{"compound": "TlAgSnF6", "space_group": "P312", "method": "DFT (r2SCAN)", "cell volume per atom [Å3/atom]": 19}
{"compound": "MgAg8Sn2", "space_group": "Immm", "method": "DFT (r2SCAN)", "cell volume per atom [Å3/atom]": 19}
{"compound": "PrTiN2", "space_group": "Pmmn", "method": "DFT (r2SCAN)", "cell volume per atom [Å3/atom]": 14}
{"compound": "BaAg2SiTe2S2", "space_group": "C2", "method": "r2SCAN+rVV10", "cell volume per atom [Å3/atom]": 27}
{"compound": "cubic double perovskite strontium aluminum niobate", "system": "+0.75% biaxial strain in the (111) plane", "method": "r2SCAN+rVV10", "cell volume per atom [Å3/atom]": 12}
{"compound": "Y6In2GaP3", "space_group": "C2/m", "system": "+1% biaxial strain in the (010) plane", "method": "hybrid DFT (HSE06)", "cell volume per atom [Å3/atom]": 26}
{"compound": "ordered MoOI0.5Cl3.5", "space_group": "P1", "system": "at 1 GPa", "method": "r2SCAN+rVV10", "cell volume per atom [Å3/atom]": 23}
{"compound": "Au5Al", "space_group": "Cmmm", "method": "DFT (PBEsol)", "cell volume per atom [Å3/atom]": 17}